{"compound": "SrSeO₃ (strontium selenite)", "space_group": "Pnma, no. 62", "system": "(011)-oriented surface, top layer O, then Sr", "method": "r2SCAN meta-GGA", "filled surface-state position with respect to the VB maximum [eV]": 0.21, "direction-averaged surface stress (tensile positive) [N/m]": 0.8}
{"compound": "(001) SrSi₂B₂O₈ surface", "space_group": "Pnma, no. 62", "system": "top layer 2 O, then SrB₂O", "method": "r2SCAN meta-GGA", "filled surface-state position with respect to the VB maximum [eV]": 0.79, "offset of the empty surface band minimum below the bulk CBM [eV]": 0.15, "direction-averaged surface stress (tensile positive) [N/m]": -0.2}
{"compound": "Ba2CrO4", "space_group": "Pnma", "system": "(001) surface, ending in Ba over 2 O", "method": "r²SCAN+U", "filled surface-state position with respect to the VB maximum [eV]": 0.23, "direction-averaged surface stress (tensile positive) [N/m]": 0.4}
{"compound": "TiSn4O10", "space_group": "P-1", "system": "(-112) surface, ending in 5 O over Ti2Sn8O10", "method": "r2SCAN meta-GGA", "filled surface-state position with respect to the VB maximum [eV]": 0.31, "offset of the empty surface band minimum below the bulk CBM [eV]": 0.74, "direction-averaged surface stress (tensile positive) [N/m]": 0.8}
{"compound": "KHoW₂O₈ (potassium holmium tungstate)", "space_group": "C2/c, no. 15", "system": "(110)-oriented surface, top layer O, then 2 O", "method": "r2SCAN meta-GGA", "remark": "4f levels left out", "filled surface-state position with respect to the VB maximum [eV]": 0.41, "direction-averaged surface stress (tensile positive) [N/m]": 1.2}
{"compound": "(100) Sc₂ZrMoO₈ surface", "space_group": "Cmmm, no. 65", "system": "top layer O, then O", "method": "r2SCAN meta-GGA", "filled surface-state position with respect to the VB maximum [eV]": 0.18, "direction-averaged surface stress (tensile positive) [N/m]": 0.5}
{"compound": "NiPSe₃ (nickel phosphorus triselenide)", "space_group": "C2/m, no. 12", "system": "(131)-oriented surface, top layer P, then Ni₂Se₆", "method": "r²SCAN+rVV10", "filled surface-state position with respect to the VB maximum [eV]": 0.13, "offset of the empty surface band minimum below the bulk CBM [eV]": 0.61, "direction-averaged surface stress (tensile positive) [N/m]": 1.0}
{"compound": "(001) Sc₂V₃O₈ surface", "space_group": "P1̄, no. 2", "system": "top layer Sc, then 2 O", "method": "r²SCAN+U", "filled surface-state position with respect to the VB maximum [eV]": 0.16, "offset of the empty surface band minimum below the bulk CBM [eV]": 0.25, "direction-averaged surface stress (tensile positive) [N/m]": -2.4}
{"compound": "Al2GeO5", "space_group": "Pnnm", "system": "(121) surface, ending in Al (out of AlO) over 2 O (out of Al2Ge2O7), Al, O, Al2Ge2O5 (out of Al2Ge2O7), O (out of AlO) and O", "method": "r2SCAN meta-GGA", "filled surface-state position with respect to the VB maximum [eV]": 0.90, "offset of the empty surface band minimum below the bulk CBM [eV]": 0.13, "direction-averaged surface stress (tensile positive) [N/m]": -0.1}
{"compound": "(101̄4) NiSnF₆ surface", "space_group": "R3̄, no. 148", "system": "top layer half a plane of F, then half a plane of F and NiSnF₂", "method": "r²SCAN+U", "filled surface-state position with respect to the VB maximum [eV]": 0.30, "offset of the empty surface band minimum below the bulk CBM [eV]": 0.35, "direction-averaged surface stress (tensile positive) [N/m]": 0.4}
{"compound": "Na₂SnO₃ (sodium metastannate)", "space_group": "C2/c, no. 15", "system": "(133̄)-oriented surface, top layer O, then Na₂SnO", "method": "r2SCAN meta-GGA", "filled surface-state position with respect to the VB maximum [eV]": 0.39, "offset of the empty surface band minimum below the bulk CBM [eV]": 0.19, "direction-averaged surface stress (tensile positive) [N/m]": 1.4}
{"compound": "(101̄1) hexagonal dysprosium(III) oxide surface", "system": "top layer half a plane of O, then Dy", "method": "r2SCAN meta-GGA", "remark": "4f levels left out", "filled surface-state position with respect to the VB maximum [eV]": 0.20, "offset of the empty surface band minimum below the bulk CBM [eV]": 0.48, "direction-averaged surface stress (tensile positive) [N/m]": 2.1}
{"compound": "BeO (beryllia)", "space_group": "P4₂/mnm, no. 136", "system": "(110)-oriented surface, top layer half a plane of Be₂O₂, then Be", "method": "r2SCAN meta-GGA", "filled surface-state position with respect to the VB maximum [eV]": 0.29, "offset of the empty surface band minimum below the bulk CBM [eV]": 1.54, "direction-averaged surface stress (tensile positive) [N/m]": -0.7}
{"compound": "(010) BaZn(CN₂)₂ surface", "space_group": "Pbca, no. 61", "system": "top layer ZnN₂, then C", "method": "r2SCAN meta-GGA", "filled surface-state position with respect to the VB maximum [eV]": 0.20, "offset of the empty surface band minimum below the bulk CBM [eV]": 0.21, "direction-averaged surface stress (tensile positive) [N/m]": 0.0}
{"compound": "(010) SrMn(SeO₃)₂ surface", "space_group": "P2₁/c, no. 14", "system": "top layer O, then half a plane of Se, O and SrO", "method": "r²SCAN+U", "filled surface-state position with respect to the VB maximum [eV]": 0.65, "direction-averaged surface stress (tensile positive) [N/m]": -0.3}
{"compound": "(101̄4) ScAl(BO₃)₂ surface", "space_group": "R3̄, no. 148", "system": "top layer O, then O and B", "method": "r2SCAN meta-GGA", "filled surface-state position with respect to the VB maximum [eV]": 0.56, "direction-averaged surface stress (tensile positive) [N/m]": 1.9}
{"compound": "CaFe₂O₄ (calcium ferrite)", "space_group": "Pnma, no. 62", "system": "(001)-oriented surface, top layer O, then O and Ca", "method": "r²SCAN+U", "filled surface-state position with respect to the VB maximum [eV]": 0.83, "offset of the empty surface band minimum below the bulk CBM [eV]": 0.29, "direction-averaged surface stress (tensile positive) [N/m]": 1.0}
{"compound": "(011̄2) AgSn₂(PO₄)₃ surface", "space_group": "R3̄c, no. 167", "system": "top layer half a plane of AgO₂, then PO₂", "method": "r2SCAN meta-GGA", "filled surface-state position with respect to the VB maximum [eV]": 0.59, "offset of the empty surface band minimum below the bulk CBM [eV]": 0.47, "direction-averaged surface stress (tensile positive) [N/m]": 1.9}
{"compound": "C₂H₁₀CdCl₄N₂ (ethylenediammonium tetrachlorocadmate)", "space_group": "P2₁/c, no. 14", "system": "(100)-oriented surface, top layer half a plane of Cd, then Cl", "method": "r²SCAN+rVV10", "filled surface-state position with respect to the VB maximum [eV]": 0.12, "direction-averaged surface stress (tensile positive) [N/m]": 0.2}
{"compound": "(001) CsLaP₄O₁₂ surface", "space_group": "P2₁, no. 4", "system": "top layer O (out of PO), then P (out of PO) and O", "method": "r2SCAN meta-GGA", "filled surface-state position with respect to the VB maximum [eV]": 0.51, "offset of the empty surface band minimum below the bulk CBM [eV]": 0.11, "direction-averaged surface stress (tensile positive) [N/m]": 0.3}
{"compound": "AlVO4", "space_group": "C2/m", "system": "(001) surface, ending in 2 O over Al", "method": "r2SCAN meta-GGA", "filled surface-state position with respect to the VB maximum [eV]": 0.16, "direction-averaged surface stress (tensile positive) [N/m]": 4.3}
{"compound": "(101̄) Li₂Cu₂TeO₆ surface", "space_group": "C2/m, no. 12", "system": "top layer O, then 2 O", "method": "r2SCAN meta-GGA", "filled surface-state position with respect to the VB maximum [eV]": 0.50, "direction-averaged surface stress (tensile positive) [N/m]": 1.3}
{"compound": "ErVO₄ (erbium orthovanadate)", "space_group": "I4₁/amd, no. 141", "system": "(101)-oriented surface, top layer Er, then 2 O", "method": "r2SCAN meta-GGA", "remark": "4f levels left out", "filled surface-state position with respect to the VB maximum [eV]": 0.23, "direction-averaged surface stress (tensile positive) [N/m]": -0.2}
{"compound": "(145̄0) Sc₃GaO₆ surface", "space_group": "R3̄, no. 148", "system": "top layer O, then Sc₃O₅", "method": "r2SCAN meta-GGA", "filled surface-state position with respect to the VB maximum [eV]": 0.93, "offset of the empty surface band minimum below the bulk CBM [eV]": 0.89, "direction-averaged surface stress (tensile positive) [N/m]": 0.1}